{"formula": "MnPd₈Bi₂", "sg": "Immm", "xc": "r2SCAN", "energy above hull (E_hull) [meV atom⁻¹]": 15, "cohesive energy per atom [eV/atom]": 3.98, "Fermi-level density of states [per eV per atom]": 0.33, "unenhanced Sommerfeld coefficient γ [mJ/(mol K²)]": 8.6, "density [g/cm^3]": 11.56, "ΔE_f with SOC [eV/atom]": -0.250}
{"formula": "TiPd3In2", "sg": "P4/mmm", "xc": "r2SCAN", "energy above hull (E_hull) [meV atom⁻¹]": 13, "cohesive energy per atom [eV/atom]": 4.22, "Fermi-level density of states [per eV per atom]": 0.30, "unenhanced Sommerfeld coefficient γ [mJ/(mol K²)]": 4.20, "density [g/cm^3]": 9.77}
{"formula": "TiSiC2", "sg": "P3m1", "xc": "PET-OMAD-S (machine-learned potential)", "lowest Γ-point phonon frequency excluding acoustic modes (imaginary reported as negative) [cm⁻¹]": 193.2, "isotropically averaged linear thermal expansion coefficient (TEC) at 300 K [ppm/°C]": 2.404, "thermodynamic Grüneisen parameter γ_th at 300 K": 0.552, "isobaric heat capacity C_p at T = 300 K [J/(mol K)]": 65.20, "absolute entropy at 298.15 K [J/(mol K)]": 52.60}
{"formula": "LuTiGe", "sg": "P4/nmm", "xc": "r2SCAN", "energy above hull (E_hull) [meV atom⁻¹]": 0.0, "cohesive energy per atom [eV/atom]": 5.08, "Fermi-level density of states [per eV per atom]": 0.40, "unenhanced Sommerfeld coefficient γ [mJ/(mol K²)]": 2.85, "density [g/cm^3]": 8.22}
{"formula": "Na₆Mg₁₂ScAlP₁₂O₄₈", "sg": "R3̄", "case": "element: Mg", "xc": "a learned potential, harmonic, at constant volume, on a structure that the potential relaxed and DFT didn't", "lattice specific heat C_v at 298 K (harmonic phonons, ML potential) [J/(mol K)]": 1304}
{"formula": "Cs2TlZn3F12", "sg": "R-3m", "xc": "r2SCAN", "energy above hull (E_hull) [meV atom⁻¹]": 0.0, "cohesive energy per atom [eV/atom]": 3.51, "Fermi-level density of states [per eV per atom]": 0.21, "unenhanced Sommerfeld coefficient γ [mJ/(mol K²)]": 8.8, "density [g/cm^3]": 5.05, "ΔE_f with SOC [eV/atom]": -2.477}
{"formula": "Co5Ge", "sg": "P-3m1", "case": "at 10 GPa", "xc": "PBEsol+DMFT", "electronic specific heat coefficient C_el/T [mJ/(mol K²)]": 101.40}
{"formula": "Au₆Ga", "sg": "R3̄", "xc": "r2SCAN", "energy above hull (E_hull) [meV atom⁻¹]": 56, "cohesive energy per atom [eV/atom]": 3.35, "Fermi-level density of states [per eV per atom]": 0.29, "unenhanced Sommerfeld coefficient γ [mJ/(mol K²)]": 4.83, "density [g/cm^3]": 17.02, "ΔE_f with SOC [eV/atom]": -0.011}